First-principles data

GeMg6Sn2 (space group P-3m1) was studied in r2SCAN meta-GGA, where its mean electron mass equals 0.30 electron masses.